## monoclinic HfO2 in P21/c, C on O's site next to Zr on Hf's site
r²SCAN results
remark: C_O–Zr_Hf(+6) has rearranged away from the named sites; C_O–Zr_Hf(+6) may not be converged
metastable (+6/+5) thermodynamic transition level above the valence band edge: 1.89 eV

## β-Si3N4 in #176, C-on-N substitution complexed with the O interstitial
r²SCAN results
metastable (-1/-2) thermodynamic transition level above the valence band edge: 4.02 eV